Simulation summary

Task: estimate the LDA result for PtPdSe<sub>2</sub>O<sub>6</sub> (space group No. 2) (uniaxial [001] strain of -1%).
Answer: electron effective mass 1.47 m_0

Task: estimate the MACE-MPA-0 (machine-learned potential) result for ZrZn<sub>6</sub>O<sub>8</sub> (space group No. 225).
Answer: min. optical phonon freq. at Γ (imag. as negative) 52.24 cm⁻¹

Q: What does r2SCAN+rVV10 give for a P4<sub>2</sub>/mnm ZnF<sub>2</sub> (100)/R-3m SrCN<sub>2</sub> (01-12) junction?
A: The work of separation is 0.692 J/m², the d<sub>min</sub> (film–substrate) is 1.95 Å and the interface dipole (ID) is 0.959 eV.

Task: estimate the r2SCAN with HSE06's shift result for melt-quenched amorphous Se-As (7 at.% As, balance Se) (remark: a learned potential made the glass; this method failed a lab check: Tauc gap, between like materials).
Answer: computed band gap energy by the Tauc method 1.531 eV